Calculated properties

Formula & Space group & Method & V$_{zz}$(Ga) [×10²¹ V/m²] & η$_{Q}$(Ga) & Magnitude of C$_{Q}$(Ga) [MHz] & Highest pure quadrupole resonance frequency of gallium [MHz] & V$_{zz}$(Ge) [×10²¹ V/m²] & η$_{Q}$(Ge) \\
\hline
orthorhombic Sc$_{2}$Pt$_{4}$GaGe & Amm2 & r²SCAN & -4.34 & 0.76 & 17.9 & 9.79 & 6.34 & 0.49 \\